Simulation summary

Lu2Te5O13 (P-1) | r²SCAN+rVV10 | mean Bader basin volume (Lu) 11.6 Å³ | mean Bader basin volume (Te) 17.4 Å³ | mean Bader basin volume (O) 14.1 Å³
K2C2O4·H2O (C2/c) | r²SCAN | mean Bader basin volume (K) 19.1 Å³ | mean Bader basin volume (H) 1.8 Å³ | mean Bader basin volume (C) 4.9 Å³ | mean Bader basin volume (O) 17.5 Å³
intermetallic Cr2Ni6Ir (Fmmm) | r²SCAN | mean Bader basin volume (Cr) 9.7 Å³ | mean Bader basin volume (Ni) 11.1 Å³ | mean Bader basin volume (Ir) 16.6 Å³
indium uranium chloride (In2UCl6) (P2_1/c) | r²SCAN+U | mean Bader basin volume (In) 32.1 Å³ | mean Bader basin volume (U) 18.9 Å³ | mean Bader basin volume (Cl) 34.0 Å³